With r²SCAN, we obtain for La2MnRuO6 [P21/c] a unit cell volume (20 atoms) of 245.8 Å³.
Calculations on Cu$_2$SiTe$_3$ [Cmc2$_1$] with PBEsol yield a unit cell volume of 608.6 Å³ and a number of formula units Z of 4.
With AM05, we obtain for Mo3Ir [Pm-3n] a unit-cell volume of 119.9 Å³ and a number of atoms in the cell of 8.
Calculations on Ba$_3$U$_2$PuO$_9$ [C2/m] with r2SCAN+U yield a conventional cell volume of 524.7 Å³ and a number of atoms in the cell of 30.
With MACE-MPA-0 (machine-learned potential), we obtain for NbAlMo [P3m1] a cell volume (3 atoms) of 48.89 Å³.
Calculations on AuCoSn$_2$ [R3] with PET-OMat-S (machine-learned potential) yield a volume of the unit cell (hexagonal axes) of 726.5 Å³ and a number of formula units Z of 9.
With SOGGA, we obtain for Ta$_4$AsP$_3$ [Cm] a volume of the unit cell (16 atoms) of 251.4 Å³.
Calculations on Al$_2$AsN [Cm] with PBEsol yield a conventional cell volume (Z = 4) of 249.3 Å³ and a volume per atom of 15.58 Å³.
With r²SCAN, we obtain for Tl$_4$Au$_6$Se$_5$ [P31m] a volume of the conventional unit cell of 437.9 Å³, a number of formula units Z of 1 and a volume per atom of 29.19 Å³.
With r2SCAN+rVV10, we obtain for Zr$_2$AlN MAX phase a unit cell volume of 130.5 Å³, a number of atoms in the cell of 8 and a volume per atom of 16.31 Å³.
With r²SCAN, we obtain for Ti$_3$GeSi$_2$ [Cmcm] a volume of the unit cell of 363.4 Å³ and a number of atoms in the cell of 24.
Calculations on CsCuPo [C2/m] with r2SCAN+rVV10 yield a cell volume V (12 atoms) of 434.4 Å³.